According to GGA-PBEsol, Mn5SeTe4 (I-4m2) (AFM stacking of FM (110) layers) has a maximum spin magnetic moment on a single atom of 4.104 μ_B and an E − EFM (FM-initialized reference) of -239.1 meV per Mn atom.

According to r²SCAN, Si (P21/m) has a hole–LO-phonon Fröhlich coupling αh of 0.004, a h⁺ polaron binding energy of 0.16 meV and an average LO phonon energy of 38 meV.

According to r²SCAN, Sc3Ni4Ge2Si2 (Immm) has an elastic constant C11 of 261 GPa, an elastic constant C12 of 90.1 GPa, an elastic constant C13 of 81.4 GPa, an elastic constant C22 of 288 GPa, an elastic constant C23 of 65.2 GPa and an elastic constant C33 of 281 GPa.

According to r2SCAN+rVV10, C20H26O16Zn2 (P-1) has a mean Bader atomic volume of zinc of 9.6 Å³, a mean Bader atomic volume of hydrogen of 4.0 Å³, a mean Bader atomic volume of carbon of 8.4 Å³ and a mean Bader atomic volume of oxygen of 16.4 Å³.

According to r2SCAN+rVV10, Ag3TeSe2 (C2/m) has a ⟨q_Bader⟩(Ag) of 0.26 e, a ⟨q_Bader⟩(Te) of 0.06 e and a ⟨q_Bader⟩(Se) of -0.43 e.

According to r2SCAN shifted to the HSE06 gap, Na2YBiS4 (P2/m) has a refractive index n (λ → ∞) of 2.53, an ε∞ of 6.38, a refractive index at 589 nm of 2.72, a long-wavelength Δn of 0.186, a birefringence Δn at 589 nm of 0.245 and a reciprocal dispersive power of 9.9.

At the HSE level, Ba3SiI2 (Fddd) shows a computed minimum direct energy gap of 0.660 eV.

According to r²SCAN, Ca4Ag2Sn (R-3m) has a shear modulus of 19.2 GPa, a Young's modulus (Y) of 47.9 GPa, a transverse contraction ratio of 0.25, a ρ_calc of 4.06 g cm⁻³, an inverse volume compressibility of 31.7 GPa and a universal anisotropy factor AU of 0.23.